Calculated properties

Task: estimate the r²SCAN result for a dilute Al solute in YNi4As2 (P42/mnm) (remark: it replaces Ni).
Answer: heat of solution at saturation 1.38 eV and change of volume 5.3 Å³ per solute atom

Task: estimate the r2SCAN+rVV10 result for monoclinic La₆P₃SeS₂ (001) (No. 12) (top layer La, then S).
Answer: work function 2.9 eV

Q: What does r²SCAN give for trigonal MgBeBN (011̄2) (No. 164)?
A: The surface energy is 1.4 J/m².

Task: estimate the HSE06 result for Al on Si's site in stannite Cu2CdSiTe4 (I-42m).
Answer: transition level above valence band (0/-1) 0.04 eV and transition level below conduction band (0/-1) 1.25 eV